Calculated properties

At the r2SCAN+rVV10 level, CdV2O2F8 in P-1 shows an electron mass (at 2° from a) of 17 m_e.
According to r²SCAN, monoclinic Mg₂CuLiO₄ in C2/c, #15 has an electron mass (at 15° from a) of 0.48 m_e, an electron mass (along b) of 0.82 m_e and an electron mass (at 15° from the normal to the ab plane) of 4.3 m_e.
At the r²SCAN level, monoclinic Gd₅As₂O₁₀Cl in C2/m, #12 shows an electron mass (along b) of 1.6 m_e, an electron mass (at 16° from the normal to the ab plane) of 1.9 m_e and an electron mass (at 16° from a) of 7.7 m_e.
According to r2SCAN+rVV10, monoclinic tritin octafluoride in P2₁/c, #14 has an electron mass (at 6° from c) of 0.55 m_e, an electron mass (along b) of 0.98 m_e and an electron mass (at 6° from the normal to the bc plane) of 1.0 m_e.
At the r2SCAN+rVV10 level, C20H32MnN6O12 in P-1 shows an electron mass (at 4° from the normal to the bc plane) of 9.0 m_e and an electron mass (at 2° from b) of 17 m_e.
At the r²SCAN level, orthorhombic Bi₂BrF₅ in Immm, #71 shows an electron mass (along c) of 0.21 m_e, an electron mass (along a) of 1.3 m_e and an electron mass (along b) of 1.3 m_e.
According to r2SCAN+rVV10, triclinic C₂₂H₁₅Cl₂O₆P in P1, #1 has an electron mass (at 6° from [011]) of 10 m_e and an electron mass (at 5° from [110]) of 16 m_e.
According to r2SCAN+rVV10, triclinic ZrSeSI₂ in P1̄, #2 has an electron mass (at 3° from [10−1]) of 2.0 m_e, an electron mass (at 7° from [111]) of 4.9 m_e and an electron mass (at 20° from [1−10]) of 13 m_e.